Computed values

When vacancy-ordered double perovskite rubidium hexabromotellurate is calculated with r²SCAN+rVV10, the volume per atom is 34 Å3/atom.
We ran r²SCAN and r²SCAN+rVV10 on rhombohedral Bi2SnTe4 in R-3m, rhombohedral and found that its low-frequency dielectric constant is 121.